- TlLuMg3S5 (space group Pmm2): r2SCAN+rVV10 calculated least direct gap 2.12 eV
- Mo3Ir (space group P-6m2, #187): RPBE density of states within about 0.2 eV of the Fermi level 1.003 states/eV per atom, mean Fermi velocity 3.924 10⁵ m/s
- NaMnSb (space group P4/nmm), transition: Néel: r2SCAN+rVV10 fit to orders Curie-Weiss temperature by the fit to orders -1678 K, magnon bandwidth by the fit to orders 127 meV, magnon speed by the fit to orders 27.0 km/s
- lead bromochloride (space group Pnma, #62): the Bethe-Salpeter equation (on r2SCAN's bands) binding energy of the lowest singlet exciton by the Bethe-Salpeter equation 0.427 eV, height of the first bright exciton above the lowest singlet 0.000 meV, total oscillator strength of the first bright exciton 1.80 per nm³, height of the lowest singlet exciton above the lowest triplet 130.5 meV
- LuHS (space group P63/mmc, #194): r2SCAN+D4 holes' least distance to the next band, among the states near their edge 1.19 eV, hole mass in the lightest direction 0.17 mₑ, hole mass in the heaviest direction 1.81 mₑ, holes' distance to the next band at their edge 1.40 eV
- LaCoH5 (space group Immm, #71): DFT (r2SCAN) volume 9.0 Å³/atom
- α-Fe2O3 (space group R-3c): r2SCAN+U lead of the best altermagnetic order over the best other 82.8 meV per magnetic atom, mean altermagnetic splitting 0.070 eV, largest altermagnetic splitting 0.42 eV
- LiZrRuGe (space group F-43m, #216): DFT (PBEsol) logarithmic mean energy of the phonons that couple 17.2 meV, London penetration depth without defects 65 nm, coherence length without defects 18 nm, spread of the superconducting gap over the Fermi surface 17 %, product of λ and the phonons' mean square energy 381 meV², thermodynamic critical field at 0 K 210 mT